DFT results

Calculations on cobalt metagermanate in C2/c with DFT-HSE06 (remark: other calculations of this phase find no net moment) yield a magnetic moment of 3.0 μB/formula unit.

Calculations on EuIrSi in Pnma with DFT-r2SCAN yield a magnetic moment of 0.00 μB/formula unit.

Calculations on O<sub>5</sub>TiY<sub>2</sub> in Cmc2<sub>1</sub> with DFT-r2SCAN yield a magnetic moment of 0.00 μB/formula unit.

Calculations on In<sub>2</sub>NZr<sub>3</sub> in P4<sub>1</sub>32 with DFT-r2SCAN (remark: the magnetic order is undecided) yield a magnetic moment of 0.44 μB/formula unit.

With DFT-r2SCAN, we obtain for CeNi in Cmcm a magnetic moment of 0.89 μB/formula unit.

Calculations on Fe2Pt3Ni3 in Pmm2 with SCAN (remark: another spin order may be lower) yield a magnetic moment of 10.25 μB/formula unit.

With DFT-r2SCAN, we obtain for Sc2InIrO8 in Cmmm a magnetic moment of 2.00 μB/formula unit.

With HSE06+D3, we obtain for In(OH)2F in Pmn21 a magnetic moment of 0.00 μB/formula unit.

With HSE06+D3, we obtain for B<sub>2</sub>KO<sub>6</sub>Ta in Pmn2<sub>1</sub> a magnetic moment of 0.00 μB/formula unit.

Calculations on double perovskite Cs2NaScBr6 in Fm-3m with DFT-r2SCAN yield a magnetic moment of 0.00 μB/formula unit.

With r2SCAN+rVV10, we obtain for CrNa<sub>3</sub>P<sub>2</sub> in Ibam a magnetic moment of 3.0 μB/formula unit.

With DFT-r2SCAN, we obtain for Cu<sub>2</sub>Hf in P6/mmm a magnetic moment of 0.00 μB/formula unit.